DFT results

* Bi3S4SbTe2 (Cm): HSE06+D3(BJ) unit cell volume 531.0 Å³, number of atoms in the cell 20
* willemite-II N4Si3: PBE+D3 conventional cell volume 271.2 Å³, number of formula units Z 4, volume per atom 9.686 Å³
* Zr2SiGe (Pmmm): DFT-PBEsol cell volume 72.48 Å³, number of formula units Z 1
* cubic AlAs: DFT-PBE volume of the unit cell (Z = 4) 188.4 Å³, volume per atom 23.54 Å³
* CoGe2 (P-3m1): DFT-PBEsol unit cell volume (3 atoms) 42.42 Å³
* CEuNTa (R3m): DFT (r2SCAN) unit cell volume (hexagonal axes, 12 atoms) 158.6 Å³, volume per atom 13.22 Å³
* Al2As3GaInSb (Amm2): DFT-PBEsol unit cell volume 409.7 Å³, number of formula units Z 2
* HfN2Pb (Ima2): DFT-PBEsol unit cell volume (Z = 4) 283.2 Å³